monoclinic CaNiPt₃S₅O₃ (#8)
functional: HISS
remark: not the ground state
magnetic moment per formula unit: 2.00 μB

TiV3Pd4Si4 (Pm)
functional: DFT-LDA
magnetic moment per formula unit: 0.01 μB

BaHgSn (P63/mmc)
functional: r²SCAN+rVV10
magnetic moment per formula unit: 0.00 μB

hexagonal Er₂Rh₁₂Ge₇ (#174)
functional: r2SCAN meta-GGA
remark: 4f moments left out
magnetic moment per formula unit: 0.00 μB